formula; space group; case; measured; functional; calculated electronic band gap [eV]
tetragonal O4 Sr1 Tc1; No. 88; -; -; GGA-PBE; 0.00
monoclinic Bi1 Br2 O1; No. 12; -; -; HSE; 2.36
tetragonal As1 Ga1 In2 P2; No. 119; -; -; DFT-LDA; 0.23
LiCuZrS3; P21/m; -; -; HSE; 1.55
gamma-MgH2; -; -; -; HSE; 4.73
hafnon (HfSiO4); -; -; HfSiO4 (amorphous): band gap = 6.0 eV; GGA-PBE; 5.54
Ca3NSb; Pm-3m; -3% biaxial strain in the (111) plane; -; PBE+D4; 0.19
PbCN2; Pnma; -; -; HSE; 2.51
triclinic Al3 F13 In2 K2; No. 2; -; -; HSE; 3.13
Pt2NiGe; Fmmm; -; -; r²SCAN; 0.00
cubic C; No. 227; (001) biaxial strain, ε = +2%; unstrained C (diamond, Fd-3m): band gap = 5.47 eV (300 K); HSE06@PBE; 4.51
PSCl; P21/c; -; -; HSE06+D3; 3.48
orthorhombic Ba5 P10 Zn44; No. 65; -; -; r²SCAN; 0.00
NaCl-type SrPo; -; -; -; HSEsol; 2.11
hexagonal Ca1 Hg1 O2; No. 194; -; -; HSE; 3.79
monoclinic As2 La1; No. 9; -; -; DD-r2SCANH with spin-orbit coupling; 1.10